Calculated properties

rhombohedral LaRh₂Bi (space group R-3m, #166); DFT-r2SCAN; conventional cell volume (hexagonal axes): 269.0 Å³; number of atoms in the cell: 12
rhombohedral Pb₂SnI₂Cl₄ (space group R-3m, #166); r²SCAN+rVV10; volume of the conventional unit cell (hexagonal axes): 887.5 Å³; number of formula units Z: 3
tetragonal BaGe₂P₂ (space group P4₂mc, #105); r²SCAN+rVV10; cell volume V: 493.8 Å³; number of atoms in the cell: 20
hedenbergite (CaFeSi₂O₆); DFT-HSE06; volume of the conventional unit cell (Z = 4): 454.8 Å³
hexagonal Pd₃Zn (space group P-6m2, #187); DFT-r2SCAN; unit cell volume (Z = 1): 58.37 Å³
Pt2GeSi (space group Pmc21); DFT-r2SCAN; cell volume V: 126.2 Å³; number of atoms in the cell: 8; volume per atom: 15.78 Å³
orthorhombic LiDy₂Ir₂ (space group Immm, #71); DFT-r2SCAN; unit cell volume: 195.8 Å³; number of formula units Z: 2; volume per atom: 19.58 Å³
monoclinic Ge₂Te₅ (space group C2/m, #12); DFT-PBEsol; volume of the unit cell (Z = 2): 420.4 Å³
triclinic MgCd₂ZnTe₂Se₂ (space group P1, #1); MACE-MPA-0 (machine-learned potential); conventional cell volume: 246.2 Å³; number of atoms in the cell: 8
SiBiSe3 (space group R-3); r²SCAN+D3(BJ); conventional cell volume (hexagonal axes, Z = 6): 819.5 Å³; volume per atom: 27.32 Å³
rhombohedral Ca₂P (space group R-3m, #166); r²SCAN+rVV10; unit cell volume (hexagonal axes): 312.4 Å³; number of atoms in the cell: 9; volume per atom: 34.71 Å³
orthorhombic SrGeO₂ (space group Cmcm, #63); DFT-r2SCAN; unit cell volume: 341.4 Å³; number of formula units Z: 4